DFT results

formula  symmetry  method  result  experimental value
SrPd3Tl2 intermetallic  P6mm  DFT-r2SCAN  volume 22.0 Å^3/atom  -
sodium platinum fluoride Na2PtF4  P4/mmm  DFT-HSE06  heat of formation -2.11 eV atom⁻¹  -
Ba2Pt3O8  R-3m  DFT-r2SCAN  density ρ 8.10 g/cc; energy above the lowest-energy combination of other phases 60 meV atom⁻¹; energy of cohesion 4.79 eV atom⁻¹  -
half-Heusler LiMgP  -  GW (G0W0@PBE)  calculated lowest direct band-gap energy E_dir 3.468 eV  -
AgCdAl7 intermetallic  P-3m1  DFT-PBEsol  heat of formation 0.01 eV atom⁻¹  -
Mg2GaSbO6  R3  DFT-r2SCAN  calculated smallest direct gap 3.60 eV  -
lithium bismuth sulfide LiBiS2  Fd-3m  HSE06, of the electrons alone, at long wavelengths  refractive index 2.906; n_max − n_min 0.000  -
rock-salt lutetium nitride  -  DFT-PBEsol  unit cell dimension a 4.710 Å; density ρ 12.01 g/cc; average distance from each atom to its closest neighbor 2.355 Å  a = 4.753 Å (NaCl type), density = 11.59 g/cm³ (NaCl type)